| formula | space group | method | result |
|---|---|---|---|
| B7O9F3 | No. 1 | r2SCAN+rVV10 | unit cell volume (Z = 1) 218.3 Å³ |
| B2 TiRu | Pm-3m | HSE06 hybrid DFT | volume of the conventional unit cell 28.50 Å³; number of atoms in the cell 2 |
| Ga2AlN2Sb | No. 156 | r2SCAN meta-GGA | unit cell volume 98.89 Å³; number of atoms in the cell 6 |
| CrOBr2 | No. 71 | r2SCAN+rVV10 | volume of the unit cell 161.0 Å³; number of atoms in the cell 8 |
| C | R-3 | Tersoff (force field) | volume of the conventional unit cell (hexagonal axes, 24 atoms) 134.3 Å³; volume per atom 5.596 Å³ |
| double perovskite Cs2KAgF6 | - | r2SCAN meta-GGA | unit cell volume (40 atoms) 780.1 Å³ |
| In5PAs3Sb | No. 44 | r2SCAN meta-GGA | unit cell volume 583.6 Å³; number of formula units Z 2; volume per atom 29.18 Å³ |
| KGdSiTe4 | No. 62 | r2SCAN meta-GGA | unit-cell volume 1065 Å³; number of atoms in the cell 28 |
| LuMgNi4 | F-43m | r2SCAN meta-GGA | unit-cell volume (24 atoms) 325.0 Å³; volume per atom 13.54 Å³ |
| CaCd2S3 (calcium cadmium sulfide) | No. 44 | r2SCAN+rVV10 | cell volume 321.8 Å³; number of atoms in the cell 12 |
| HfMoC2 (hafnium molybdenum carbide) | No. 166 | r2SCAN meta-GGA | unit cell volume (hexagonal axes, Z = 3) 135.5 Å³; volume per atom 11.29 Å³ |
| CuAsSe | P-3m1 | PET-MAD-S 1.6 (machine-learned potential) | volume of the unit cell (6 atoms) 130.3 Å³; volume per atom 21.72 Å³ |
| Sc2AsSe | No. 12 | PET-MAD-S 1.6 (machine-learned potential) | unit cell volume (Z = 2) 164.2 Å³ |
| HfPd5 | Cmmm | PET-OMat-S (machine-learned potential) | volume of the conventional unit cell 190.7 Å³; number of formula units Z 2 |
| Na2Ca2AsP | P-4m2 | r2SCAN meta-GGA | unit cell volume 159.9 Å³; number of formula units Z 1 |
| intermetallic TiWTaAl | No. 216 | PET-OMAD-S (machine-learned potential) | volume of the unit cell (16 atoms) 255.9 Å³ |
| FrRbAg2Se2 (francium rubidium silver selenide) | No. 12 | PET-MAD-S 1.6+D3(BJ) (machine-learned potential) | unit cell volume (12 atoms) 372.1 Å³ |
| BaGeSi | Pmn21 | r2SCAN meta-GGA | unit cell volume 721.4 Å³; number of atoms in the cell 24 |
| CaCu3Ru4O12 | Im-3 | r2SCAN meta-GGA | unit cell volume 407.2 Å³; number of atoms in the cell 40 |
| intermetallic NiPd2Zn | No. 123 | r2SCAN meta-GGA | unit-cell volume 53.48 Å³; number of atoms in the cell 4; volume per atom 13.37 Å³ |
| CaB2C2 | I4/mcm | DFT-LDA | cell volume V 201.2 Å³; number of formula units Z 4 |
| Mg2ScAg | P4/mmm | r2SCAN-L | unit-cell volume 82.03 Å³; number of formula units Z 1 |
| intermetallic ThPtBi | No. 216 | GGA-PBE | unit cell volume (12 atoms) 334.7 Å³ |
| As4Se3 | No. 62 | r2SCAN+rVV10 | volume of the unit cell 793.5 Å³; number of formula units Z 4 |
| MgNd2Cu2 | P4/mbm | GGA-PBEsol | unit-cell volume 222.1 Å³; number of formula units Z 2; volume per atom 22.21 Å³ |
| Li10Ni4GeO11 | No. 2 | r2SCAN+U | cell volume (52 atoms) 502.8 Å³; volume per atom 9.670 Å³ |
| CaWO4 (calcium tungsten oxide) | No. 141 | GGA-PBEsol | cell volume (Z = 4) 359.5 Å³ |
| Sc6In2O (scandium indium oxide) | No. 225 | r2SCAN meta-GGA | cell volume V (36 atoms) 722.8 Å³ |
| intermetallic IrRhCdAl | No. 216 | GGA-PBEsol | volume of the conventional unit cell (Z = 4) 236.5 Å³ |
| NdHSe | No. 129 | r2SCAN+rVV10 | conventional cell volume 110.7 Å³; number of atoms in the cell 6 |
| chalcopyrite CdSiAs2 | - | r2SCAN+rVV10 | volume of the conventional unit cell (Z = 4) 378.7 Å³ |
| intermetallic LaGa2 | No. 191 | r2SCAN meta-GGA | cell volume V (3 atoms) 71.68 Å³ |